PET-OMat-S (machine-learned potential) run on Ge3Si2Sn in #5 finished: cell volume (Z = 2) = 293.9 Å³